Calculated properties

triclinic C₃₂H₂₂Cd₂N₆O₁₄ in No. 2 by r2SCAN + spin-orbit coupling → valence spin splitting 0.00 meV, valence spin splitting coefficient α 0.00 eV Å, conduction spin splitting 0.00 meV, conduction spin splitting coefficient α 0.00 eV Å
Sn2ICl3 in C2/m by r2SCAN + spin-orbit coupling → valence spin splitting 0.00 meV, valence spin splitting coefficient α 0.00 eV Å, conduction spin splitting 0.00 meV, conduction spin splitting coefficient α 0.00 eV Å
monoclinic CsReO₂Cl₄ in No. 14 by r2SCAN + spin-orbit coupling → valence spin splitting 0.00 meV, valence spin splitting coefficient α 0.00 eV Å, conduction spin splitting 0.00 meV, conduction spin splitting coefficient α 0.00 eV Å
monoclinic CsRb₂LaBr₆ in No. 14 by r2SCAN + spin-orbit coupling → valence spin splitting 0.00 meV, valence spin splitting coefficient α 0.00 eV Å, conduction spin splitting 0.00 meV, conduction spin splitting coefficient α 0.00 eV Å
cubic Fr₂TlAsCl₆ in No. 225 by r2SCAN + spin-orbit coupling → valence spin splitting 0.00 meV, valence spin splitting coefficient α 0.00 eV Å, conduction split off energy 0.65 eV, conduction spin splitting 0.00 meV, conduction spin splitting coefficient α 0.00 eV Å
monoclinic LiSr₂TcN₄ in No. 11 by r2SCAN + spin-orbit coupling → valence spin splitting 0.00 meV, valence spin splitting coefficient α 0.00 eV Å, conduction spin splitting 0.00 meV, conduction spin splitting coefficient α 0.00 eV Å
SnGeS2 in Pmn21 by r2SCAN + spin-orbit coupling → valence spin splitting 0.00 meV, conduction spin splitting 72 meV
tetragonal CsRbGa₃ in No. 139 by r2SCAN + spin-orbit coupling → valence spin splitting 0.00 meV, valence spin splitting coefficient α 0.00 eV Å, conduction spin splitting 0.00 meV, conduction spin splitting coefficient α 0.00 eV Å
rhombohedral KSc₃Cr₂O₈(OH)₆ in No. 166 by r2SCAN + spin-orbit coupling → valence spin splitting 0.00 meV, valence spin splitting coefficient α 0.00 eV Å, conduction spin splitting 0.00 meV, conduction spin splitting coefficient α 0.00 eV Å
SrV2SiO8 in P-3 by r2SCAN + spin-orbit coupling → valence spin splitting 0.00 meV, valence spin splitting coefficient α 0.00 eV Å, conduction spin splitting 0.00 meV, conduction spin splitting coefficient α 0.00 eV Å
BaSnB12 in Fm-3m by r2SCAN + spin-orbit coupling → valence spin splitting 0.00 meV, valence spin splitting coefficient α 0.00 eV Å, conduction spin splitting 0.00 meV, conduction spin splitting coefficient α 0.00 eV Å
RbPdF5 in Imma by r2SCAN + spin-orbit coupling → valence spin splitting 0.00 meV, valence spin splitting coefficient α 0.00 eV Å, conduction spin splitting 0.00 meV, conduction spin splitting coefficient α 0.00 eV Å
orthorhombic MgHBr in No. 61 by r2SCAN + spin-orbit coupling → valence spin splitting 0.00 meV, valence spin splitting coefficient α 0.00 eV Å, conduction spin splitting 0.00 meV, conduction spin splitting coefficient α 0.00 eV Å
LiBaBiS3 in P21/m by r2SCAN + spin-orbit coupling → valence spin splitting 0.00 meV, valence spin splitting coefficient α 0.00 eV Å, conduction spin splitting 0.00 meV, conduction spin splitting coefficient α 0.00 eV Å
SiO2 in P21/c by r2SCAN + spin-orbit coupling → valence spin splitting 0.00 meV, valence spin splitting coefficient α 0.00 eV Å, conduction spin splitting 0.00 meV, conduction spin splitting coefficient α 0.00 eV Å
Sr3MgSiN4 in Pnna by r2SCAN + spin-orbit coupling → valence spin splitting 0.00 meV, valence spin splitting coefficient α 0.00 eV Å, conduction spin splitting 0.00 meV, conduction spin splitting coefficient α 0.00 eV Å
monoclinic Sr₂HgO₂Br₂ in No. 12 by r2SCAN + spin-orbit coupling → valence spin splitting 0.00 meV, valence spin splitting coefficient α 0.00 eV Å, conduction spin splitting 0.00 meV, conduction spin splitting coefficient α 0.00 eV Å
triclinic C₇H₇N₁₃O₇ in No. 2 by r2SCAN + spin-orbit coupling → valence spin splitting 0.00 meV, valence spin splitting coefficient α 0.00 eV Å, conduction spin splitting 0.00 meV, conduction spin splitting coefficient α 0.00 eV Å
monoclinic MgSnI₄ in No. 12 by r2SCAN + spin-orbit coupling → valence spin splitting 0.00 meV, valence spin splitting coefficient α 0.00 eV Å, conduction spin splitting 0.00 meV, conduction spin splitting coefficient α 0.00 eV Å
La5C2Cl9 in P-1 by r2SCAN + spin-orbit coupling → valence spin splitting 0.00 meV, valence spin splitting coefficient α 0.00 eV Å, conduction spin splitting 0.00 meV, conduction spin splitting coefficient α 0.00 eV Å
CsNaHg2Br6 in R-3 by r2SCAN + spin-orbit coupling → valence spin splitting 0.00 meV, valence spin splitting coefficient α 0.00 eV Å, conduction spin splitting 0.00 meV, conduction spin splitting coefficient α 0.00 eV Å
trigonal CsGaSbH in No. 156 by r2SCAN + spin-orbit coupling → valence spin splitting 0.00 meV, conduction spin splitting 6 meV, conduction spin splitting coefficient α 0.64 eV Å
orthorhombic NH₄CdPO₄·H₂O in No. 62 by r2SCAN + spin-orbit coupling → valence spin splitting 0.00 meV, valence spin splitting coefficient α 0.00 eV Å, conduction spin splitting 0.00 meV, conduction spin splitting coefficient α 0.00 eV Å
orthorhombic Na₅SbS₄Cl₂ in No. 38 by r2SCAN + spin-orbit coupling → valence spin splitting 0.00 meV, conduction spin splitting 0.00 meV
wurtzite BAs in P63mc by r2SCAN + spin-orbit coupling → valence spin splitting 0.00 meV, conduction spin splitting 0.00 meV, conduction spin splitting coefficient α 0.09 eV Å
tetragonal LaZn₂PN₄ in No. 121 by r2SCAN + spin-orbit coupling → valence spin splitting 0.00 meV, conduction spin splitting 0.00 meV
rhombohedral Ca₃UO₆ in No. 148 by r2SCAN + spin-orbit coupling → valence spin splitting 0.00 meV, valence spin splitting coefficient α 0.00 eV Å, conduction spin splitting 0.00 meV, conduction spin splitting coefficient α 0.00 eV Å
Ba6P3N in R-3 by r2SCAN + spin-orbit coupling → valence spin splitting 0.00 meV, valence spin splitting coefficient α 0.00 eV Å, conduction spin splitting 0.00 meV, conduction spin splitting coefficient α 0.00 eV Å
trigonal CaMg(SO₄)₂ in No. 164 by r2SCAN + spin-orbit coupling → valence spin splitting 0.00 meV, valence spin splitting coefficient α 0.00 eV Å, conduction spin splitting 0.00 meV, conduction spin splitting coefficient α 0.00 eV Å
monoclinic C₆H₁₀Cl₂Cu₂N₂O₂ in No. 15 by r2SCAN + spin-orbit coupling → valence spin splitting 0.00 meV, valence spin splitting coefficient α 0.00 eV Å, conduction spin splitting 0.00 meV, conduction spin splitting coefficient α 0.00 eV Å
orthorhombic NaBr₃ in No. 62 by r2SCAN + spin-orbit coupling → valence spin splitting 0.00 meV, valence spin splitting coefficient α 0.00 eV Å, conduction spin splitting 0.00 meV, conduction spin splitting coefficient α 0.00 eV Å
monoclinic Li₈CuN₃ in No. 12 by r2SCAN + spin-orbit coupling → valence spin splitting 0.00 meV, valence spin splitting coefficient α 0.00 eV Å, conduction spin splitting 0.00 meV, conduction spin splitting coefficient α 0.00 eV Å